{"compound": "Pd5Au2Te", "space_group": "I4/mmm", "method": "r2SCAN meta-GGA", "bulk modulus B [GPa]": 158}